DFT results

- ordered SiSe₀.₅S₁.₅ [C2, no. 5]: PBEsol volume of the unit cell 271.6 Å³, number of atoms in the cell 12
- Al₂Co₃ [R3̄m, no. 166]: r2SCAN volume of the conventional unit cell (hexagonal axes, 15 atoms) 175.9 Å³
- Ge₅Pb [Imm2, no. 44]: OFR2 unit cell volume 303.8 Å³, number of atoms in the cell 12, volume per atom 25.32 Å³
- Li₂CN₂ (lithium carbodiimide) [I4/mmm, no. 139]: AM05 unit cell volume (Z = 2) 118.8 Å³, volume per atom 11.88 Å³
- Bi₃GdLi₅ [R3̄m, no. 166]: PBE unit-cell volume (hexagonal axes, 54 atoms) 1285 Å³
- SrNbO₂N (strontium niobium oxynitride) [Ima2, no. 46]: r2SCAN volume of the unit cell (20 atoms) 269.0 Å³
- K2ClBr [R-3m]: MACE-MPA-0+D3(BJ) (machine-learned potential) volume of the unit cell (hexagonal axes, 12 atoms) 397.7 Å³
- AgInTe₃Zn [Cm, no. 8]: r2SCAN unit-cell volume (12 atoms) 385.8 Å³, volume per atom 32.15 Å³
- Sb2Te3 [Immm]: r²SCAN+D3(BJ) cell volume V 619.2 Å³, number of atoms in the cell 20
- Ga₂Ge₃N₄ [P1, no. 1]: r2SCAN conventional cell volume (Z = 4) 536.8 Å³, volume per atom 14.91 Å³
- Al2Se3 [R-3m]: r²SCAN+D3(BJ) unit cell volume (hexagonal axes) 320.2 Å³, number of atoms in the cell 15, volume per atom 21.35 Å³
- BSc₅Se₄ [I4/m, no. 87]: r2SCAN cell volume (Z = 2) 389.4 Å³, volume per atom 19.47 Å³
- Pd₆Se [R3̄m, no. 166]: PET-OMat-S (machine-learned potential) conventional cell volume (hexagonal axes, 21 atoms) 328.7 Å³
- ordered Ge₀.₂₅Si₀.₇₅ [P4̄m2, no. 115]: GFN1-xTB (tight binding) volume of the conventional unit cell (4 atoms) 90.23 Å³
- Ba₂Cu₂Te₅Th [C2/m, no. 12]: r²SCAN+rVV10 volume of the unit cell (Z = 2) 631.0 Å³
- BaO₁₅Sr₄Ti₅ [P4/mmm, no. 123]: HSE06 cell volume V 299.2 Å³, number of atoms in the cell 25
- SnWO4 [Pnna]: r²SCAN+rVV10 unit cell volume 325.2 Å³, number of formula units Z 4
- Bi₂NiSm [P4/nmm, no. 129]: r2SCAN cell volume V (8 atoms) 198.2 Å³
- hexagonal tungsten(VI) oxide [P6/mmm, no. 191]: r2SCAN conventional cell volume 179.2 Å³, number of atoms in the cell 12, volume per atom 14.93 Å³
- LaPtSb [P63mc]: r2SCAN unit-cell volume 152.9 Å³, number of formula units Z 2
- F₆HgSb [P1̄, no. 2]: r²SCAN+rVV10 unit-cell volume 125.0 Å³, number of formula units Z 1, volume per atom 15.63 Å³
- GaInNSb [R3m, no. 160]: vdW-DF-cx cell volume V (hexagonal axes, 12 atoms) 266.1 Å³, volume per atom 22.17 Å³
- MnFe2CuN [P4/mmm]: r2SCAN volume of the conventional unit cell 56.29 Å³, number of formula units Z 1, volume per atom 11.26 Å³
- AlGa₂InP₄ [Pm, no. 6]: GFN1-xTB (tight binding) cell volume 183.1 Å³, number of formula units Z 1
- ZrO(SO₄) (zirconium oxysulfate) [C2/c, no. 15]: r2SCAN volume of the unit cell (Z = 4) 387.0 Å³
- Pd6Ga2Sb [P-62m]: r2SCAN cell volume V (Z = 1) 142.4 Å³
- AlNaO₆PbSn [R3, no. 146]: HSE06 unit-cell volume (hexagonal axes, Z = 3) 350.3 Å³
- Al₃Ti₅ [Cmmm, no. 65]: r2SCAN unit cell volume (16 atoms) 262.1 Å³
- BiSbS3 [R3m]: MACE-MPA-0 (machine-learned potential) volume of the unit cell (hexagonal axes, 15 atoms) 373.2 Å³
- LiNiSnY [F4̄3m, no. 216]: r²SCAN+rVV10 volume of the conventional unit cell 274.7 Å³, number of formula units Z 4, volume per atom 17.17 Å³
- AuCu2Zn [I-4m2]: optB86b-vdW volume of the conventional unit cell 109.8 Å³, number of atoms in the cell 8
- SrLi2 [P6/mmm]: SevenNet-0 (machine-learned potential) unit cell volume 101.7 Å³, number of formula units Z 1